Simulation summary

## CsMoSe2 (cesium molybdenum selenide) (Cmmm)
r²SCAN results
density: 5.17 g/cm³
energy above competing phases: 175 meV/atom
cohesive energy: 3.66 eV/atom